Calculated properties

Ba3Ti2O6 [I4/mmm] by DFT-PBEsol → volume of the conventional unit cell 336.6 Å³, number of formula units Z 2, volume per atom 15.30 Å³
Ir3Au [I4/mmm] by DFT-r2SCAN → volume of the conventional unit cell 119.9 Å³, number of atoms in the cell 8
hexagonal CaZnGa [P6̄m2, hexagonal] by DFT-r2SCAN → volume of the conventional unit cell (Z = 1) 63.42 Å³
chalcopyrite CuInS2 [I-42d] by DFT-PBE → volume of the conventional unit cell 349.3 Å³, number of formula units Z 4
tetragonal KNaLi₂Te₂ [P4mm, tetragonal] by DFT-r2SCAN → volume of the conventional unit cell 166.1 Å³, number of atoms in the cell 6
rhombohedral Mg₂CoWO₆ [R3, rhombohedral] by r²SCAN+U → volume of the conventional unit cell (hexagonal axes, Z = 3) 317.7 Å³, volume per atom 10.59 Å³
hexagonal B₄N₃P [P6̄m2, hexagonal] by MACE-MPA-0+D3(BJ) (machine-learned potential) → volume of the conventional unit cell 79.61 Å³, number of atoms in the cell 8
RbK3Ag2As2 [Pm] by r²SCAN+rVV10 → volume of the conventional unit cell 238.2 Å³, number of atoms in the cell 8